Q: What does r²SCAN give for LaMg9Rh2 [I41/amd]?
A: The formation energy is -0.26 eV per atom.

Q: What does r²SCAN give for ScZrGe [P-62m]?
A: The formation energy is -0.76 eV per atom.

Task: estimate the r²SCAN result for Sc3NiRu2 [Cmmm].
Answer: formation energy -0.59 eV per atom

Q: What does r²SCAN give for PdAgGa2 [Pmc2_1]?
A: The formation energy is -0.30 eV per atom.